We ran r2SCAN+rVV10 on trigonal Bi<sub>4</sub>GeTe<sub>7</sub> (P3m1) and found that its ΔH<sub>f</sub> is -0.22 eV per atom. When Bi4GeTe7 (P-3m1) is measured, the formation enthalpy is -231.7 kJ/mol (298 K, EMF).

We ran r2SCAN on cubic Ti<sub>4</sub>C<sub>3</sub>N (Pm-3m) and found that its ΔH<sub>f</sub> is -1.30 eV per atom.

When trigonal Cu<sub>2</sub>ZrS<sub>4</sub> (P-3m1) is calculated with r2SCAN, the ΔH<sub>f</sub> is -0.91 eV per atom.

When cubic LiNiZn<sub>2</sub> (Fm-3m) is calculated with r2SCAN, the ΔH<sub>f</sub> is -0.23 eV per atom.